{"formula": "Sc2(SeO3)2(SeO4)", "sg": "P21/c", "case": "holes", "xc": "HSE06 hybrid DFT", "remark": "The holes are so heavy that they may hop rather than move in bands, which the calculation assumes", "Seebeck coefficient at 300 K and a carrier concentration of 1e+18 cm⁻³ [μV/K]": 697, "Seebeck coefficient at 300 K and a carrier concentration of 1e+19 cm⁻³ [μV/K]": 499, "Seebeck coefficient at 300 K and a carrier concentration of 1e+20 cm⁻³ [μV/K]": 300, "Seebeck coefficient at 300 K and a carrier concentration of 1e+21 cm⁻³ [μV/K]": 104}
{"formula": "Cu4SiP8", "sg": "I41/a", "case": "electrons", "xc": "r2SCAN+SOC", "Seebeck coefficient at 300 K and a carrier concentration of 1e+18 cm⁻³ [μV/K]": -515, "Seebeck coefficient at 300 K and a carrier concentration of 1e+19 cm⁻³ [μV/K]": -330, "Seebeck coefficient at 300 K and a carrier concentration of 1e+20 cm⁻³ [μV/K]": -189, "Seebeck coefficient at 300 K and a carrier concentration of 1e+21 cm⁻³ [μV/K]": -66}